DFT results

* tetragonal LaN₂Y (No. 123): WC conventional cell volume (Z = 1) 65.17 Å³
* rhombohedral Fe₃Ga₂ (No. 166): DFT-PBEsol conventional cell volume (hexagonal axes) 180.5 Å³, number of atoms in the cell 15
* hexagonal Bi₂Hf₆Hg (No. 189): HSEsol conventional cell volume 198.7 Å³, number of atoms in the cell 9
* Ti4S5TeSe2 (Cm): PET-OMat-S (machine-learned potential) conventional cell volume 519.5 Å³, number of atoms in the cell 24, volume per atom 21.65 Å³
* tetragonal Fe₂₀Lu₂Ta₅V₃ (No. 119): DFT-PBEsol conventional cell volume 754.2 Å³, number of atoms in the cell 60
* cubic Al₂CV₃ (No. 213): DFT-r2SCAN conventional cell volume (24 atoms) 292.6 Å³
* β′-AgCd: RPBE conventional cell volume (Z = 1) 40.86 Å³
* antiperovskite CCo₃Mg: DFT-PBE conventional cell volume (5 atoms) 53.64 Å³